Computed values

| Formula | Space group | Method | Remark | Total spin moment [μB/formula unit] |
|---|---|---|---|---|
| CuCoFe | P3m1, #156 | DFT (PBEsol) | doubtful; another spin order may be lower | 3.53 |
| Cs10MoAs14O2S2I2 | P1 | r2SCAN meta-GGA | - | 0.00 |
| GaVS2Se2 | Pm | r2SCAN+rVV10 | another spin order may be lower | 0.6 |
| AlGaPd$_{2}$Co$_{2}$Re$_{2}$ | P$\bar{4}$m2, #115 | DFT (PBEsol) | another spin order may be lower | 2.54 |
| Al$_{5}$NiTaTi | P4/mmm, #123 | DFT (PBEsol) | another spin order may be lower | 0.93 |
| fcc rhodium monohydride | - | r2SCAN meta-GGA | - | 0.79 |
| TiTa2VO8 | P2/m | DFT (PBEsol) | another spin order may be lower | 2.58 |
| SnTh$_{3}$O$_{8}$ | Pca2$_{1}$, #29 | HSE06 hybrid DFT | - | 0.00 |
| CoV2O6 | I4/mmm | r2SCAN+U | - | 0.00 |
| LuYB$_{2}$O$_{6}$ | R$\bar{3}$, #148 | r2SCAN0 | - | 0.00 |
| InFe$_{4}$Ti | F$\bar{4}$3m, #216 | DFT-LDA | doubtful | 5.49 |
| MoCu3Co2 | P-6m2 | LAK | another spin order may be lower | 3.72 |
| BaAgSn | P63/mmc | r2SCAN meta-GGA | - | 0.25 |
| scandium(III) telluride | Immm, #71 | r2SCAN+rVV10 | - | 0.00 |
| Y3Os2Ge3 | Cmcm | DFT (PBE) | - | 0.00 |
| Mg$_{2}$CaBa$_{2}$ | P2$_{1}$/m, #11 | r2SCAN meta-GGA | - | 0.21 |
| lead bromide | P$\bar{3}$m1, #164 | HSEsol | - | 0.00 |
| filled β-cristobalite-type TaCsN$_{2}$ | Fd$\bar{3}$m, #227 | r2SCAN+rVV10 | - | 0.00 |
| Mo$_{4}$N$_{3}$ | Imm2, #44 | r2SCAN+rVV10 | - | 0.00 |
| AuSmO$_{2}$ | R$\bar{3}$m, #166 | DFT (PBEsol) | another spin order may be lower | 5.0 |
| CrSrF$_{5}$ | P2$_{1}$2$_{1}$2$_{1}$, #19 | r2SCAN+U | - | 0.00 |
| FeY$_{3}$O$_{6}$ | Cmc2$_{1}$, #36 | r2SCAN+U | - | 5.0 |
| InMnAu$_{2}$ | Fm$\bar{3}$m, #225 | r2SCAN meta-GGA | the magnetic order is undecided | 4.30 |
| Ir$_{8}$Bi$_{3}$Sb$_{5}$Se$_{5}$S$_{3}$ | R3, #146 | r2SCAN meta-GGA | - | 0.00 |